According to r2SCAN, Sc3Rh2In4 (P-6) has an E_hull of 0.0 meV per atom, a cohesive energy (E_coh) of 4.34 eV atom⁻¹, a Fermi-level density of states of 0.45 per eV per atom, a Sommerfeld parameter γ from the bare DOS at EF of 9.54 mJ/(mol K²) and a mass density of 7.38 g/cc.

According to r2SCAN, C2 In1 Si1 Ti4 (P6̄m2) has an E_hull of 44 meV per atom, a cohesive energy (E_coh) of 5.95 eV atom⁻¹, a Fermi-level density of states of 0.37 per eV per atom, a Sommerfeld parameter γ from the bare DOS at EF of 7.04 mJ/(mol K²) and a mass density of 5.34 g/cc.

At the r2SCAN level, Sr2MnRh3Sb4 (P-4m2) shows an E_hull of 54 meV per atom, a cohesive energy (E_coh) of 4.06 eV atom⁻¹, a Fermi-level density of states of 0.52 per eV per atom, a Sommerfeld parameter γ from the bare DOS at EF of 12.2 mJ/(mol K²), a mass density of 7.50 g/cc and a formation energy with SOC of -0.727 eV atom⁻¹.

According to r2SCAN, Al9 Ca1 Mn3 (C2/m) has an E_hull of 3 meV per atom, a cohesive energy (E_coh) of 3.66 eV atom⁻¹, a Fermi-level density of states of 0.39 per eV per atom, a Sommerfeld parameter γ from the bare DOS at EF of 12.0 mJ/(mol K²) and a mass density of 3.57 g/cc.

At the r2SCAN level, ordered ScMg₀.₅Hg₀.₅ (Fm3̄m) shows an E_hull of 58 meV per atom, a cohesive energy (E_coh) of 2.83 eV atom⁻¹, a Fermi-level density of states of 0.71 per eV per atom, a Sommerfeld parameter γ from the bare DOS at EF of 3.36 mJ/(mol K²), a mass density of 5.99 g/cc and a formation energy with SOC of -0.310 eV atom⁻¹.

At the r2SCAN level, Ag1 Au2 Pd4 (P1) shows an E_hull of 12 meV per atom, a cohesive energy (E_coh) of 3.81 eV atom⁻¹, a Fermi-level density of states of 0.76 per eV per atom, a Sommerfeld parameter γ from the bare DOS at EF of 12.53 mJ/(mol K²), a mass density of 13.8 g/cc and a formation energy with SOC of -0.086 eV atom⁻¹.

At the r2SCAN level, LaCu6 (P21/c) shows an E_hull of 11 meV per atom, a cohesive energy (E_coh) of 4.01 eV atom⁻¹, a Fermi-level density of states of 0.42 per eV per atom, a Sommerfeld parameter γ from the bare DOS at EF of 6.93 mJ/(mol K²) and a mass density of 8.28 g/cc. Measurements on LaCu6 (phase not stated) find a Sommerfeld coefficient of 7.7 mJ/(mol K²).

At the r2SCAN level, YMgAg4 (C2/m) shows an E_hull of 53 meV per atom, a cohesive energy (E_coh) of 3.08 eV atom⁻¹, a Fermi-level density of states of 0.42 per eV per atom, a Sommerfeld parameter γ from the bare DOS at EF of 5.88 mJ/(mol K²) and a mass density of 7.67 g/cc.

According to r2SCAN+rVV10, L11 AgSbTe₂ has an E_hull of 11 meV per atom, a cohesive energy (E_coh) of 2.84 eV atom⁻¹, a Fermi-level density of states of 0.25 per eV per atom, a Sommerfeld parameter γ from the bare DOS at EF of 2.32 mJ/(mol K²), a mass density of 7.24 g/cc and a formation energy with SOC of -0.091 eV atom⁻¹. As measured, AgSbTe2 (Fm-3m) has a density of 7.12 g/cm³ (composition may be Ag19Sb29Te52) and a formation enthalpy of -44.5 kJ/mol, or -0.115 eV/atom (298 K, EMF).

According to r2SCAN, CsCl-type NiAl has an E_hull of 0.0 meV per atom, a cohesive energy (E_coh) of 4.80 eV atom⁻¹, a Fermi-level density of states of 0.40 per eV per atom, a Sommerfeld parameter γ from the bare DOS at EF of 1.88 mJ/(mol K²) and a mass density of 6.06 g/cc. Measurements on it find a density of 5.86 g/cm³.

According to r2SCAN, ordered Hf₀.₅Zr₀.₅Cr₂ (F222) has an E_hull of 112 meV per atom, a cohesive energy (E_coh) of 4.23 eV atom⁻¹, a Fermi-level density of states of 0.47 per eV per atom, a Sommerfeld parameter γ from the bare DOS at EF of 3.33 mJ/(mol K²), a mass density of 8.18 g/cc and a formation energy with SOC of 0.103 eV atom⁻¹.

At the r2SCAN level, trigonal SrGe₂ shows an E_hull of 0.0 meV per atom, a cohesive energy (E_coh) of 3.76 eV atom⁻¹, a Fermi-level density of states of 0.09 per eV per atom, a Sommerfeld parameter γ from the bare DOS at EF of 0.66 mJ/(mol K²) and a mass density of 5.08 g/cc.